Computed values

When YNiCuSi2 (I-4m2) is calculated with r2SCAN+rVV10, the cell volume is 150.3 Å³, the number of atoms in the cell is 10 and the volume per atom is 15.03 Å³.

When NaSc2SbO6 (R3) is calculated with SevenNet-0 (machine-learned potential), the cell volume (hexagonal axes) is 376.1 Å³, the number of formula units Z is 3 and the volume per atom is 12.54 Å³.

We ran r2SCAN on Cs2ReCl6 (cesium hexachlororhenate) (Fm-3m) and found that its cell volume (36 atoms) is 1112 Å³.

When Zr7Nb2N10 (P6_3/mmc) is calculated with PBEsol, the cell volume is 441.9 Å³ and the number of atoms in the cell is 38.

When Fe21Ga7O40 (C2) is calculated with r2SCAN+U, the cell volume is 1462 Å³ and the number of formula units Z is 2.

When zinc-blende GaN (F-43m) is calculated with PET-MAD-S 1.6 (machine-learned potential), the cell volume is 90.97 Å³ and the number of formula units Z is 4.

We ran r2SCAN on YIrSn (P-62m) and found that its cell volume (Z = 3) is 189.6 Å³.

We ran r2SCAN on Ru5RhAl6 (Cmmm) and found that its cell volume is 317.9 Å³, its number of formula units Z is 2 and its volume per atom is 13.25 Å³.